DFT results

At the DFT (r2SCAN) level, B2 LiTl shows a magnetic moment per formula unit of 0.00 μB. According to r2SCAN+rVV10, Dy3InC (space group Pm-3m) (remark: 4f moments left out) has a magnetic moment per formula unit of 0.00 μB. At the r2SCAN+U level, Tl4VF7 (space group C2/m) shows a magnetic moment per formula unit of 0.00 μB. At the HLE16 level, H4NiO2Br2 (space group C2/m) (remark: another spin order may be lower) shows a magnetic moment per formula unit of 2.00 μB. According to DFT (r2SCAN), ThSc2Mg (space group Fm-3m) (remark: the magnetic order is undecided) has a magnetic moment per formula unit of 1.6 μB. According to DFT (r2SCAN), NaCo4S5 (space group P-6m2) has a magnetic moment per formula unit of 0.00 μB. According to r2SCAN+rVV10, ZrSb (space group Fm-3m) has a magnetic moment per formula unit of 0.00 μB. At the DFT (r2SCAN) level, Pb3WO6 (space group R-3) shows a magnetic moment per formula unit of 0.00 μB.